Simulation summary

Within Boltzmann equation in the hybrid HSE06, with Zn's mass set to 9, chalcopyrite zinc silicon diarsenide (temperature: 300, grain: 20, mass of: Zn, mass: 9.0) is found to have a relative coherence contribution to the lattice thermal conductivity at 300 K (BTE, HSE06, mass of one element modified) of 0.42 %, a HSE06-BTE ratio of four-phonon to total scattering for heat-conducting modes at T = 300 K, with the mass of one atomic species altered of 17.5 %, a κL-weighted median phonon MFP at 300 K (HSE06 BTE, one element's atomic mass modified) of 277.5 nm, an a-axis phonon thermal conductivity κph at T = 300 K from HSE06 Boltzmann transport with one element's mass artificially changed of 57.64 W/(m·K), a κph,b (300 K, HSE06 BTE, modified mass for one atomic species) of 57.64 W/(m·K) and a κ_lat,c (300 K, BTE, HSE06, mass substitution on one element) of 64.65 W/(m·K).